Calculated properties

* ErCuS2 in Pnma, orthorhombic, Ni incorporated on the Cu sublattice: r²SCAN with HSE06 band edges (remark: 4f levels left out) transition level ε(+1/0) measured from the VBM 0.75 eV, transition level ε(+1/0) measured down from the CBM 1.91 eV, transition level ε(0/−1) measured from the VBM 1.60 eV, transition level ε(0/−1) measured down from the CBM 1.05 eV
* MnAuAl in P4/mmm, tetragonal: r2SCAN magnetic moment at the Al site -0.08 μB
* SnSiTe3 in P-1, triclinic, In incorporated on the Sn sublattice, 1-in-6 replacement: r2SCAN unit-cell parameter a 4.166 Å, length of lattice vector b 8.011 Å, unit-cell parameter c 10.78 Å, mean dopant–neighbour distance over the 6 closest atoms 3.160 Å, relative variation of the volume per atom -1.010 %
* Fr3AmSb2O6 in P-3m1: r2SCAN absolute value of eQV_zz/h at the oxygen nucleus 5.27 MHz, highest nuclear quadrupole resonance frequency of oxygen 1.58 MHz
* LiCoGe in P4/nmm, tetragonal: r2SCAN shear modulus of elasticity 33 GPa, Young modulus 83 GPa
* CsNaHgF6 in P3m1, trigonal: HSE06 calculated energy band gap 0.00 eV
* SrCa2PbTe3Se in Pm, monoclinic: r²SCAN-L (remark: doubtful) m_e* 0.31 m0
* AgGa5S8 in P-42m, tetragonal, calculated at 300 K: r2SCAN median mean free path of heat-carrying phonons 31 nm, median group velocity v_g of the heat carriers 2.0 km/s, median relaxation time of heat-carrying phonons 13 ps